Computed values

| Crystal | Symmetry | lab value | Method | Result |
|---|---|---|---|---|
| MgCrB4 | P6/mmm | - | DFT (r2SCAN) | calculated density 3.79 g/cc; atomisation energy per atom 5.27 eV per atom; density of states at the Fermi energy 0.28 per eV per atom |
| Os2HfGe | Fm-3m | - | DFT (r2SCAN) | calculated density 17.06 g/cc; energy relative to competing phases 187 meV per atom; atomisation energy per atom 6.93 eV per atom; density of states at the Fermi energy 0.03 per eV per atom |
| ScMgB | P3̄m1 | - | DFT (r2SCAN) | calculated density 2.67 g/cc; energy relative to competing phases 26 meV per atom; atomisation energy per atom 4.42 eV per atom; density of states at the Fermi energy 0.52 per eV per atom |
| Ca2CoO2Br2 | I4/mmm | - | r2SCAN+U+rVV10 | calculated density 4.32 g/cc; energy relative to competing phases 10 meV per atom |
| RhPdCuSn | I4̄m2 | - | DFT (r2SCAN) | calculated density 10.89 g/cc; atomisation energy per atom 4.55 eV per atom; density of states at the Fermi energy 0.266 per eV per atom |
| LiCuMgTe₂ | P3m1 | - | DFT-PBE | calculated density 5.06 g/cc; energy relative to competing phases 74 meV per atom; atomisation energy per atom 2.90 eV per atom |
| LiVO₂ | P1̄ | LiVO2 (R-3m): density = 4.4 g/cm³ | r2SCAN+U | calculated density 4.09 g/cc; energy relative to competing phases 27 meV per atom |
| tritin tetraoxide (Sn₃O₄) | P2₁/c | - | r2SCAN+rVV10 | calculated density 6.17 g/cc; energy relative to competing phases 25 meV per atom; atomisation energy per atom 4.76 eV per atom |